Calculated properties

With AM05, we obtain for Ba1 Pb3 S4 (P4/mmm, No. 123) a calculated smallest direct gap of 0.939 eV.

Calculations on Ag1 S2 Sc1 (C2, No. 5) with DFT-r2SCAN yield a volume of 20 Å³/atom.

With r2SCAN+rVV10, we obtain for S8 Tb3 Tl4 Y1 (R3̄m, No. 166) a nearest neighbours (Tb–S) of 2.75 Å, a nearest neighbours (Y–S) of 2.75 Å and a nearest neighbours (Tl–S) of 3.21 Å.

With DFT-r2SCAN, we obtain for Na3BiMg2O6 (C2/m) a quadrupole coupling size (Mg) of 3.15 MHz and a highest NQR line (Mg) of 0.944 MHz.

With r2SCAN+rVV10, we obtain for monoclinic tantalum diantimonide (101̄) on cubic rubidium hexachlorotellurate (111) (remark: this method failed a lab check: work of separation) a work of separation of 0.218 J/m².

Calculations on La4Pd3Si (Pmm2) with DFT-r2SCAN yield an electrons per atom (filled shells, Si 3p) of 2.9 and a band centre from the Fermi level (filled shells, Si 3p) of -1.92 eV.

Calculations on Cd2 Hg1 Se1 Te3 Zn1 (Pmm2, No. 25) with DFT-r2SCAN yield a transverse speed of sound in a polycrystal of 1.629 km/s and an elastic Debye temperature of 171.7 K.

With DFT-r2SCAN, we obtain for Bi1 Pd6 Y12 (Im3̄, No. 204) a reflectance (450 nm) of 50 %, a reflectance (550 nm) of 51 %, a reflectance (633 nm) of 49 % and a reflectance (650 nm) of 50 %.

With DFT-r2SCAN, we obtain for Cu1 Ni1 Rh1 Sb1 (F4̄3m, No. 216) (remark: elastically unstable) an elastic constant (C11) of 168 GPa, an elastic constant (C12) of 190 GPa and an elastic constant (C44) of 76.8 GPa.

Calculations on In1 O1 Sc3 (Pm3̄m, No. 221) with DFT-r2SCAN yield a bulk modulus of 106 GPa.

With DFT-r2SCAN, we obtain for Ca4 In5 Mg1 (P4/mmm, No. 123) a states at the Fermi level of 0.42 per eV per atom.

Calculations on Ga on Hf's site next to Ta on Hf's site in HfZrO4 (Pc) (an ordered alloy) with DFT-HSE06 (remark: the host may rearrange around Ga_Hf–Ta_Hf(+2); shallow levels aren't counted) yield a highest stable charge of 2 e.

Calculations on Ca3 Ga3 O14 Sb1 Si2 (P321, No. 150) with DFT-r2SCAN yield an energy above hull of 0.0 meV/atom, a cohesive energy of 5.58 eV/atom, a density of 4.28 g/cm³ and a formation energy with spin-orbit coupling of -2.686 eV/atom.

With r2SCAN shifted to the HSE06 gap, we obtain for La1 Mn1 O1 Sb1 (P4/nmm, No. 129) a calculated onset above band gap of 0.23 eV, an onset of direct absorption at 10 per μm of 2.35 eV, a direct absorption at 589 nm of 4.6 per μm and an efficiency of an ideal solar cell 0.5 μm thick by direct absorption of 25.8 %.

Calculations on Hf3 Y4 (I4/mmm, No. 139) (+1% isotropic strain within the (001) plane) with DFT-HSE06 yield a calculated band gap of 0.0 eV.

Calculations on a (331)-oriented Heusler TmPd₂Sn surface with r2SCAN+rVV10 yield a work function of 3.5 eV.